Simulation summary

r²SCAN gives Hf4Ta8BiSb2As (Pmm2, orthorhombic) a net magnetisation per formula unit of 0.00 μ_B.
r²SCAN predicts that CuSiO2F2 (Cmcm, orthorhombic) has a net magnetic moment of 0.00 μB per formula unit.